First-principles data

r2SCAN meta-GGA run on Hf5Te4 (space group I4/m, no. 87) finished: conventional cell volume = 436.0 Å³, number of atoms in the cell = 18
r2SCAN meta-GGA run on ordered Hf0.5Zr0.5O2 (space group P2_1/c, no. 14) finished: conventional cell volume (24 atoms) = 316.8 Å³, volume per atom = 13.20 Å³
vdW-DF2 run on NiO2 (nickel dioxide) (space group I4/m, no. 87) finished: conventional cell volume (24 atoms) = 278.4 Å³
r2SCAN meta-GGA run on Ag7AuCuSn2 (space group Cm, no. 8) finished: conventional cell volume = 392.3 Å³, number of formula units Z = 2
r2SCAN meta-GGA run on TaMoNiPt (space group Pmmm, no. 47) finished: conventional cell volume (4 atoms) = 58.45 Å³
r2SCAN+U run on Y2UPuO8 (space group Pmmm, no. 47) finished: conventional cell volume (Z = 1) = 151.9 Å³
DFT (PBE) run on rocksalt thallous bromide (space group Fm-3m, no. 225) finished: conventional cell volume (8 atoms) = 311.0 Å³
r2SCAN meta-GGA run on K2Tl3OsO6 (space group C2/m, no. 12) finished: conventional cell volume (24 atoms) = 416.6 Å³, volume per atom = 17.36 Å³
DFT (PBEsol) run on MoGe (space group P213) finished: conventional cell volume = 121.0 Å³, number of formula units Z = 4
r2SCAN meta-GGA run on Y2Mo4O15 (space group P21/c) finished: conventional cell volume (Z = 2) = 669.1 Å³, volume per atom = 15.93 Å³
DFT (PBEsol) run on V12SnGeSi2 (space group Fm-3, no. 202) finished: conventional cell volume = 849.2 Å³, number of formula units Z = 4, volume per atom = 13.27 Å³
r2SCAN+D4 run on pilsenite (Bi4Te3) finished: conventional cell volume (hexagonal axes, Z = 3) = 734.4 Å³
vdW-DF3-opt2 run on Zn2Si2P3As (space group C2, no. 5) finished: conventional cell volume = 313.4 Å³, number of formula units Z = 2
mBEEF run on Pb2ScNbO6 (lead scandium niobate) (space group P4/mmm, no. 123) finished: conventional cell volume (10 atoms) = 135.6 Å³
PET-OMat-S (machine-learned potential) run on Fe5Ni6Ge (space group Immm, no. 71) finished: conventional cell volume = 272.5 Å³, number of formula units Z = 2, volume per atom = 11.35 Å³
HSE06+D3 run on Br (space group I4/m) finished: conventional cell volume (16 atoms) = 650.6 Å³